formula & space group & method & result \\
\hline
hexagonal Y$_6$MnSb$_2$ & P$\bar{6}$2m & r2SCAN+rVV10 & nearest neighbours (Y–Mn) 2.94 Å; nearest neighbours (Y–Sb) 3.16 Å \\
rhombohedral Ta$_2$Au$_2$C & R$\bar{3}$m & r²SCAN & volume 15.4 Å³/atom \\
orthorhombic Zr$_3$AlSe & Cmcm & PET-OMAD-S (machine-learned potential) & volume 20.9 Å³/atom \\
Cu2AuAl & Pmmn & r²SCAN & colour CIELAB (L*) 85; colour CIELAB (a*) 5; colour CIELAB (b*) 26; colour CIELAB (C*) 26 \\